First-principles data

AlSbSe (Cm, No. 8) | r²SCAN+rVV10 | crystallographic density Dx 4.263 g/cm³ | mean nearest-neighbour (NN) spacing 2.506 Å | unit-cell parameter a 15.71 Å | unit-cell edge length b 3.908 Å | unit-cell parameter c 6.289 Å | lattice angle β of the conventional cell 113.3 deg
PdNiPt8La2 (P6/mmm, No. 191) | PBEsol | V/N 18 A^3/atom
InPt2CaSi (P4/nmm, No. 129) | r2SCAN | shortest Pt–Si bond length 2.32 Å | shortest Pt–In bond length 2.79 Å | shortest Ca–Pt bond length 3.20 Å
HgCu2SiSe2S2 (C2, No. 5) | r2SCAN | average phonon frequency of the Cu atoms 112 1/cm | average phonon frequency of the Hg atoms 58 1/cm | average phonon frequency of the Si atoms 359 1/cm | average phonon frequency of the Se atoms 159 1/cm | average phonon frequency of the S atoms 269 1/cm
FeAl3Si2(001) [Pbcn] on top of magnesium oxide (100) [Fm-3m], fit 2 | r²SCAN+rVV10 | smallest cross-interface atomic separation 1.84 Å | dipole potential step across the interface 2.28 eV
Al5Ni2Zr (I4/mmm, No. 139) | PBEsol | V/N 14 A^3/atom
BaCa2Y6O12 (P-6) | r2SCAN | mean Bader effective charge QB of Ba 1.54 e | mean Bader effective charge QB of Ca 1.57 e | mean Bader effective charge QB of Y 2.18 e | mean Bader effective charge QB of O -1.48 e
Ruddlesden-Popper SrLa2Al2O7 (I4/mmm), Y on Sr's site, in the growth that favours it most | r²SCAN with HSE06 band edges (remark: further charges may be stable) | formation energy in the +1 charge state with the Fermi level at the valence band maximum -2.97 eV | formation energy in the 0 charge state with the Fermi level at the valence band maximum 1.39 eV
ZrYSbO6 (P-31c, No. 163) | HSE06 | computed energy band gap 5.5 eV
zircon-type HfSiO4, pair made of a missing Hf atom and H in an interstitial position | HSE06 | Eb (positive means attraction) for V_{Hf}[2-] + H_{i}[+] → (V_{Hf}-H_{i})[-] 2.64 eV
Pd2LaSi2 (I4/mmm, No. 139) | r2SCAN | ωp 5.2 eV | RMS Fermi speed 0.66 ×10⁶ m/s | electronic density of states N(EF) for both spin directions 0.44 per eV per atom | electron–phonon coupling constant λ 0.41 | transport EPC parameter 0.43 | λtr-weighted median phonon energy 12 meV
T2-Al2MgC2, missing C atom | HSE06 | ε(-/2-) − Ev 2.20 eV | Ec − ε(-/2-) 0.29 eV
HfAs2O7 (C2/c, No. 15) | r2SCAN | As quadrupolar coupling magnitude 75.7 MHz | highest As NQR frequency 38.0 MHz
Ti2LaNaO6 (R3, No. 146) | r2SCAN | energy separation ΔE to the next valence band 0.01 eV
NiCuBi2 (P-3m1) | HISS | elastic modulus C13 59.57 GPa | elastic modulus C33 124.0 GPa | elastic modulus C44 39.41 GPa | ν_VRH 0.321 | vL (polycrystal) 3.451 km s⁻¹ | isotropic aggregate VS 1.771 km s⁻¹
TbIr2P (Pnma) | r2SCAN | crystallographic density Dx 14.54 g/cm³ | decomposition energy (negative if stable) 147 meV/atom | DOS at EF 0.69 per eV per atom